{"formula": "Sc0.75Mn0.25IrSi", "sg": "Pnma", "case": "chemically disordered alloy", "xc": "r²SCAN", "average magnitude of the local Mn spin moment (atomic spheres) [Bohr magnetons]": 3.94}
{"formula": "Pt3In0.25Mn0.75", "sg": "Pm-3m", "case": "chemically disordered alloy", "xc": "r²SCAN", "average magnitude of the local Pt spin moment (atomic spheres) [Bohr magnetons]": 0.17, "average magnitude of the local Mn spin moment (atomic spheres) [Bohr magnetons]": 4.08}
{"formula": "GdV0.5Ti0.5O3", "sg": "Pnma", "case": "random alloy", "xc": "r²SCAN+U", "average magnitude of the local Gd spin moment (atomic spheres) [Bohr magnetons]": 6.82, "average magnitude of the local Ti spin moment (atomic spheres) [Bohr magnetons]": 0.26, "average magnitude of the local V spin moment (atomic spheres) [Bohr magnetons]": 1.90}
{"formula": "Ba2YRu0.25Ir0.75O6", "sg": "Fm-3m", "case": "chemically disordered alloy", "xc": "r²SCAN", "average magnitude of the local Ir spin moment (atomic spheres) [Bohr magnetons]": 0.79, "average magnitude of the local Ru spin moment (atomic spheres) [Bohr magnetons]": 1.55, "average magnitude of the local O spin moment (atomic spheres) [Bohr magnetons]": 0.10}